DFT results

Task: estimate the r²SCAN result for tetragonal CrMn2ZnN [#123].
Answer: energy above the hull (EAH) 48 meV per atom, cohesive energy 3.59 eV per atom, density of states at the Fermi level 0.20 per eV per atom, Sommerfeld constant without mass enhancement 2.30 mJ/(mol K²) and density ρ 6.50 g/cm^3

Task: estimate the r²SCAN result for hexagonal Hf3Ti2Rh3 [#193].
Answer: energy above the hull (EAH) 2 meV per atom, cohesive energy 6.32 eV per atom, density of states at the Fermi level 0.86 per eV per atom, Sommerfeld constant without mass enhancement 16.16 mJ/(mol K²), density ρ 11.24 g/cm^3 and SOC-corrected formation energy -0.728 eV per atom

Task: estimate the PET-MAD, harmonic, at constant volume, on a structure that the potential relaxed and DFT didn't result for Ag4PtSe3 [P-3].
Answer: constant-volume heat capacity C_V at 298 K (MLIP, harmonic approximation) 192.8 J/(mol K)

Task: estimate the r²SCAN result for tetragonal TaNbMoRh [#99].
Answer: energy above the hull (EAH) 33 meV per atom, cohesive energy 6.69 eV per atom, density of states at the Fermi level 0.74 per eV per atom, Sommerfeld constant without mass enhancement 6.96 mJ/(mol K²), density ρ 12.04 g/cm^3 and SOC-corrected formation energy -0.325 eV per atom